DFT results

At the PET-OMAD-S (machine-learned potential) level, gray As (No. 166) shows an entropy at 298.15 K of 36.15 J/(mol K). Experiment gives it a standard entropy of 35.15 J/(mol K) (298 K).
According to PBEsol+DMFT, Ti2WIn (No. 123) (+1% strain applied along the [110] axis) has an electronic heat capacity coefficient γ of 6.888 mJ/(mol K²).
According to r2SCAN, GdCu2O4 (C2/c) has a vibrational entropy (50 K) of 7.7 J/(mol K), a vibrational entropy (100 K) of 32.9 J/(mol K), a vibrational entropy (200 K) of 88.9 J/(mol K), a vibrational entropy (298 K) of 137.9 J/(mol K), a vibrational entropy (600 K) of 244.3 J/(mol K) and a vibrational entropy (1000 K) of 329.7 J/(mol K).
According to r2SCAN, Ca3BCNCl2 (No. 62) has a vibrational entropy (50 K) of 12.0 J/(mol K), a vibrational entropy (100 K) of 51.2 J/(mol K), a vibrational entropy (200 K) of 130.4 J/(mol K), a vibrational entropy (298 K) of 191.2 J/(mol K), a vibrational entropy (600 K) of 312.8 J/(mol K) and a vibrational entropy (1000 K) of 408.8 J/(mol K).
According to PBEsol+DMFT, A15 Fe (Pm-3n) has an electronic heat capacity coefficient γ of 39.98 mJ/(mol K²). In experiments on Fe (bcc, Im-3m), the Sommerfeld coefficient is 5 mJ/(mol K²).
According to r2SCAN, Sr3Zn2Al4 (No. 187) has an energy above hull of 46 meV/atom, a cohesive energy of 2.77 eV/atom, a states at Fermi level of 0.51 per eV per atom, an unenhanced Sommerfeld coefficient of 10.80 mJ/(mol K²) and a density of 3.51 g/cm³.
At the r2SCAN+rVV10 level, amorphous Se56Sb31As13 (remark: a learned potential made the glass) shows a vibrational entropy at 300 K of 5.33 k_B per atom and a zero-point energy of 22.8 meV/atom.
At the r2SCAN+rVV10 level, Ca2As (No. 225) shows an energy above hull of 75 meV/atom, a cohesive energy of 3.60 eV/atom, a states at Fermi level of 0.39 per eV per atom, an unenhanced Sommerfeld coefficient of 2.79 mJ/(mol K²) and a density of 3.07 g/cm³.
At the r2SCAN level, Tl2UOs3O12 (R-3m) shows an energy above hull of 33 meV/atom, a cohesive energy of 5.35 eV/atom, a states at Fermi level of 0.26 per eV per atom, an unenhanced Sommerfeld coefficient of 11.2 mJ/(mol K²), a density of 8.42 g/cm³ and a formation energy with spin-orbit coupling of -1.564 eV/atom.
At the r2SCAN, harmonic, at constant volume level, LaNi2Al3 (No. 191) (element: Ni) shows a harmonic heat capacity at 298 K by r2SCAN of 137.4 J/(mol K).
At the PBEsol+DMFT level, the (100) surface of SrCo2Ga2 (P4/nmm) (6.2 Å film) shows an electronic heat capacity coefficient γ of 18.330 mJ/(mol K²).
At the r2SCAN level, Zr79Si21 glass (remark: a learned potential made the glass) shows a states at Fermi level of 0.93 per eV per atom and a bare Sommerfeld coefficient of 2.6 ×10⁻⁴ k_B/K per atom.
According to r2SCAN, Ca3F7 (C2/m) has a vibrational entropy (100 K) of 62 J/(mol K), a vibrational entropy (200 K) of 168 J/(mol K), a vibrational entropy (298 K) of 251 J/(mol K), a vibrational entropy (600 K) of 414 J/(mol K) and a vibrational entropy (1000 K) of 539 J/(mol K).
According to r2SCAN, Na2CdAcF8 (No. 47) has an energy above hull of 85 meV/atom, a cohesive energy of 4.20 eV/atom, a states at Fermi level of 0.23 per eV per atom, an unenhanced Sommerfeld coefficient of 6.6 mJ/(mol K²), a density of 5.11 g/cm³ and a formation energy with spin-orbit coupling of -3.051 eV/atom.
At the r2SCAN+rVV10 level, La2GeSe (No. 123) shows an energy above hull of 0.0 meV/atom, a cohesive energy of 5.50 eV/atom, a states at Fermi level of 0.23 per eV per atom, an unenhanced Sommerfeld coefficient of 2.16 mJ/(mol K²) and a density of 6.09 g/cm³.
At the r2SCAN level, La2Zn3Ge4 (No. 64) shows an energy above hull of 90 meV/atom, a cohesive energy of 3.58 eV/atom, a states at Fermi level of 0.37 per eV per atom, an unenhanced Sommerfeld coefficient of 7.92 mJ/(mol K²) and a density of 6.92 g/cm³.